First-principles data

We ran r2SCAN meta-GGA on the (100) surface of tetragonal FeIr2Rh in I-4m2 (thickness t = 3.8 Å) and found that its workfunction is 4.61 eV. We ran r2SCAN meta-GGA on hexagonal LaPt6Ga4 in P-6m2 and found that its lanthanum 5d density of states at the Fermi energy per eV per lanthanum atom is 0.63, its lanthanum 4f density of states at the Fermi energy per eV per lanthanum atom is 0.075, its platinum 5d density of states at the Fermi energy per eV per platinum atom is 0.37, its gallium 4s density of states at the Fermi energy per eV per gallium atom is 0.067 and its gallium 4p density of states at the Fermi energy per eV per gallium atom is 0.33. When 2H-AuAlO2 in P63/mmc is calculated with DFT (PBEsol), the directionally averaged lattice thermal conductivity κ_L at room temperature is 37.97 W/m-K, the κ_lat ⊥ c at room temperature is 40.96 W/m-K, the c-axis lattice thermal conductivity at room temperature is 31.99 W/m-K and the directionally averaged lattice thermal conductivity at room temperature without isotope scattering is 38.02 W/m-K. We ran r2SCAN+rVV10 with HSE06 band edges on R-3m CdCN2 (01-12) on top of P63/mmc MoSe2 (0001) and found that its valence band offset ΔE_v (positive if lower in MoSe2) is -0.03 eV and its conduction band offset ΔE_c (positive if lower in MoSe2) is 2.17 eV. When a dilute P impurity in rock-salt TiC is calculated with r2SCAN meta-GGA (remark: it replaces C; with a chemical potential of -0.93 eV for the replaced atom), the E_sol relative to the pure solute element is -0.01 eV. We ran DFT (PBEsol) on V_Tl^{×} (6-fold site) in triclinic CaTl2HgF6 in P1 (30 atoms/cell) and found that its total magnetic moment per cell is 1 μB and its maximum local spin moment is 0.319 μB. We ran r2SCAN+rVV10 on monoclinic C16H20N2 in P21/c and found that its Pugh's ratio B/G is 2.31, its v_l is 3.90 km/s, its sound velocity v_T (shear mode) is 2.05 km/s, its average sound velocity is 2.29 km/s, its T_Debye is 336 K and its κ_L,min is 1.1 W/m-K. When orthorhombic NaEu(CO3)2 in Pmc21 is calculated with r2SCAN meta-GGA, the effective density of states for holes at room temperature is 3.4e+20 per cm³, the separation of the two highest valence bands in the VBM spin channel is 0.00 eV and the energy separation between the spin-up and spin-down valence-band maxima is 0.28 eV. When Immm Nb3B4(001) on Pm-3m CsPbCl3(110), fit 2 is calculated with r2SCAN+rVV10, the d_min (film–substrate) is 2.50 angstrom and the interface dipole potential is -1.31 eV. When Y3GaAlN5 in R3m (on the lattice of In3GaAlN5) is calculated with PET-OMat-S (machine-learned potential), the lowest zone-center optical phonon frequency (negative if imaginary) is -29.48 cm⁻¹. We ran r2SCAN meta-GGA on LaZr2Rh2 in I4/mmm and found that its average volume per atom is 22.7 Å³/atom. We ran r2SCAN meta-GGA on η-Mo4Co2C and found that its bulk modulus B_0 is 285 GPa. When n-type conduction in corundum-type Mg4Ta2O9 is calculated with HSE06 + spin-orbit coupling, the Seebeck coefficient at 600 K and a carrier concentration of 1e+18 cm⁻³ is -631 μV K⁻¹, the Seebeck coefficient at 600 K and a carrier concentration of 1e+19 cm⁻³ is -434 μV K⁻¹ and the Seebeck coefficient at 600 K and a carrier concentration of 1e+20 cm⁻³ is -242 μV K⁻¹. We ran r2SCAN+rVV10 on tetragonal Cs2TeI4Br2 in I4/mmm (remark: has imaginary modes) and found that its maximum imaginary frequency in the phonon spectrum (given as negative) is -11 cm⁻¹, its maximum phonon wavenumber is 208 cm⁻¹ and its maximum ω_LO(Γ) is 208 cm⁻¹. We ran r2SCAN+rVV10 on orthorhombic RaAg2SnS4 in I222 and found that its average volume per atom is 25.7 Å³/atom. We ran r2SCAN meta-GGA on monoclinic Al(SO4)(OH) in C2/c and found that its minimum H–O interatomic distance is 0.97 angstrom, its minimum S–O interatomic distance is 1.47 angstrom and its minimum Al–O interatomic distance is 1.85 angstrom.